First-principles data

[r2SCAN] CeOsSi3 in I4mm, (100) surface, 8.3 Å film: density of electronic states g(E) within roughly 0.2 eV on either side of the Fermi level = 0.934 states/eV per atom
[mTASK] Bi2RuScO6 in P4/mmm: density of electronic states g(E) within roughly 0.2 eV on either side of the Fermi level = 0.248 states/eV per atom, spin polarisation of the electronic states near the Fermi level = -78.52 %, largest local magnetic moment (spin contribution) = 1.118 μ_B
[HSE06] Nb2Co3Al3 in P4mm: density of electronic states g(E) within roughly 0.2 eV on either side of the Fermi level = 0.302 states/eV per atom
[PBEsol] B2 TiAl in Pm-3m: density of electronic states g(E) within roughly 0.2 eV on either side of the Fermi level = 1.163 states/eV per atom, average vF = 2.747 10⁵ m/s
[PBEsol] tetragonal VIr, +1% isotropic strain within the (100) plane: density of electronic states g(E) within roughly 0.2 eV on either side of the Fermi level = 1.099 states/eV per atom, average vF = 4.477 10⁵ m/s, ΔE vs. the undeformed cell = 4.990 meV atom⁻¹, avg. in-plane stress (+ = tension) = 5.828 GPa
[r2SCAN] hexagonal Sb2Te, under uniaxial strain of +1.6% in the [1-100] direction: density of electronic states g(E) within roughly 0.2 eV on either side of the Fermi level = 0.069 states/eV per atom
[vdW-DF-cx] Rh2B (rhodium boride) in Pnma, (010) slab, 3.8 Å thin film: density of electronic states g(E) within roughly 0.2 eV on either side of the Fermi level = 1.458 states/eV per atom
[r2SCAN] intermetallic Y2CuAu in Fm-3m: density of electronic states g(E) within roughly 0.2 eV on either side of the Fermi level = 0.525 states/eV per atom, average vF = 4.948 10⁵ m/s
[r2SCAN] SrYSi (strontium yttrium silicide) in P4/nmm, in the unit cell of SrYGa: density of electronic states g(E) within roughly 0.2 eV on either side of the Fermi level = 0.810 states/eV per atom, Drude plasma energy ħω_p averaged over directions = 2.841 eV, in-plane Drude plasma frequency = 2.865 eV, bare c-axis plasma frequency ωp,c = 2.793 eV, directionally averaged resistivity–mean free path product = 22.93 10⁻¹⁶ Ω m², resistivity–mean free path product in the basal plane = 21.56 10⁻¹⁶ Ω m²
[PBEsol] SrAu2Ge2 (strontium gold germanide) in P4/nmm, (110) slab, 8.9 Å thin film: density of electronic states g(E) within roughly 0.2 eV on either side of the Fermi level = 0.479 states/eV per atom
[SCAN] intermetallic HfCuGaAl in Pmmm: density of electronic states g(E) within roughly 0.2 eV on either side of the Fermi level = 0.317 states/eV per atom, average vF = 6.764 10⁵ m/s
[HSE06] Ag2CuSnS4 in I-42m: density of electronic states g(E) within roughly 0.2 eV on either side of the Fermi level = 0.460 states/eV per atom
[GAM] intermetallic Zr3In2Ga in P4/mmm, under uniaxial strain of -1.5% in the [100] direction: density of electronic states g(E) within roughly 0.2 eV on either side of the Fermi level = 0.819 states/eV per atom, ΔE vs. the undeformed cell = 2.644 meV atom⁻¹, σ (uniaxial, tension positive) = -2.276 GPa
[TASK] HfV2SSe5 in P3m1: density of electronic states g(E) within roughly 0.2 eV on either side of the Fermi level = 0.402 states/eV per atom, spin polarisation of the electronic states near the Fermi level = 78.52 %, largest local magnetic moment (spin contribution) = 1.651 μ_B
[r2SCAN] MnP-type tungsten phosphide in Pnma, under uniaxial strain of -1% in the [100] direction: density of electronic states g(E) within roughly 0.2 eV on either side of the Fermi level = 0.367 states/eV per atom, ΔE vs. the undeformed cell = 1.172 meV atom⁻¹, σ (uniaxial, tension positive) = -2.597 GPa
[HSE06] Sr2Zn3Ge (strontium zinc germanide) in R-3m: density of electronic states g(E) within roughly 0.2 eV on either side of the Fermi level = 0.474 states/eV per atom